compound  space group  method  remark  result
monoclinic K₄Si₂AsP₃  Cm, monoclinic  PBEsol+D3(BJ)  -  cell volume V (20 atoms) 512.6 Å³
Ga2PSb  Pmc21  PBE  -  cell volume V 200.5 Å³; number of atoms in the cell 8
monoclinic Ga₂In₂Au₇  C2/m, monoclinic  r2SCAN  doubtful: it relaxed to a cell whose proportions differ from the given one's by over 8%  cell volume V 439.6 Å³; number of atoms in the cell 22
perovskite NiKF₃  -  PBE+U  -  cell volume V (5 atoms) 68.90 Å³
SrY2ZnO5  P4/ncc  r2SCAN  -  cell volume V (Z = 4) 470.9 Å³
orthorhombic Fe₂NbZr₂  Immm, orthorhombic  BEEF-vdW  -  cell volume V (10 atoms) 171.4 Å³
NbTaW4  Cmmm  r2SCAN  -  cell volume V 198.0 Å³; number of formula units Z 2
tetragonal PdCsC₂N₂Br  I4/mmm, tetragonal  PBEsol  -  cell volume V (Z = 4) 690.5 Å³
rhombohedral LuTi₃B₄O₁₂  R32, rhombohedral  r2SCAN  -  cell volume V (hexagonal axes) 613.2 Å³; number of atoms in the cell 60
tetragonal AlNi₇P₂  I4/mmm, tetragonal  r2SCAN  -  cell volume V 227.4 Å³; number of atoms in the cell 20
Na6SrBi2Mg2HgO12  P2  r2SCAN  -  cell volume V (Z = 1) 308.9 Å³
orthorhombic InZr₆Hf  Amm2, orthorhombic  HSE06  -  cell volume V (Z = 6) 1100 Å³; volume per atom 22.92 Å³
triclinic PdNi₂Pt₆Co₃  P1̄, triclinic  HSE06  -  cell volume V 168.5 Å³; number of formula units Z 1
hexagonal ZnLaMg₂As₃  P6₃/mmc, hexagonal  PET-OMAD-S+D3(BJ) (machine-learned potential)  -  cell volume V 327.3 Å³; number of atoms in the cell 14; volume per atom 23.38 Å³
tetragonal Pt₃Co  P4/mmm, tetragonal  PET-OMat-S (machine-learned potential)  -  cell volume V (4 atoms) 58.12 Å³
monoclinic V₃Cd₄KO₁₂  Cc, monoclinic  r2SCAN  -  cell volume V (80 atoms) 1120 Å³; volume per atom 14.00 Å³
Cu2InAlO4  P-3m1  revPBE  -  cell volume V 99.95 Å³; number of formula units Z 1; volume per atom 12.49 Å³
triclinic NiAgF₆  P1̄, triclinic  r²SCAN+U  -  cell volume V (8 atoms) 98.24 Å³; volume per atom 12.28 Å³
orthorhombic NiBaO₂  Cmcm, orthorhombic  r²SCAN+U  -  cell volume V 251.2 Å³; number of atoms in the cell 16; volume per atom 15.70 Å³
tetragonal Na₆GeSO₈  I4₁/amd, tetragonal  r2SCAN  -  cell volume V 934.1 Å³; number of atoms in the cell 64
La2Co2B3C  P1  PBEsol  -  cell volume V 113.7 Å³; number of formula units Z 1; volume per atom 14.22 Å³
orthorhombic CoFeB₂  Pmn2₁, orthorhombic  revPBE  -  cell volume V (8 atoms) 63.90 Å³; volume per atom 7.988 Å³
hexagonal AlAgSc  P6̄m2, hexagonal  AM05  -  cell volume V 55.21 Å³; number of formula units Z 1; volume per atom 18.40 Å³
hexagonal PdCo₆Rh  P6̄m2, hexagonal  PET-OMat-S (machine-learned potential)  -  cell volume V (Z = 1) 95.44 Å³; volume per atom 11.93 Å³
hexagonal TiTaC₂  P6̄m2, hexagonal  r²SCAN+SOC  -  cell volume V 50.18 Å³; number of formula units Z 1; volume per atom 12.55 Å³
tetragonal Ga₂BiS₄  P4/nnc, tetragonal  r2SCAN  -  cell volume V 698.6 Å³; number of atoms in the cell 28
tetragonal YbLiO₂  I4₁/amd, tetragonal  r2SCAN  -  cell volume V 191.7 Å³; number of formula units Z 4; volume per atom 11.98 Å³
CoCu2Al2  R3m  PBEsol  -  cell volume V (hexagonal axes) 187.0 Å³; number of formula units Z 3
Ta9O21(AsO4)  I-4  r2SCAN  -  cell volume V 943.6 Å³; number of formula units Z 2
orthorhombic Al₂FeVHf₂  Amm2, orthorhombic  r2SCAN  -  cell volume V (24 atoms) 392.2 Å³; volume per atom 16.34 Å³
trigonal Ag₂CaS₂  P3̄m1, trigonal  SevenNet-0 (machine-learned potential)  -  cell volume V 106.0 Å³; number of atoms in the cell 5
monoclinic GaPd₈V₂  C2/m, monoclinic  r2SCAN  -  cell volume V 322.3 Å³; number of atoms in the cell 22; volume per atom 14.65 Å³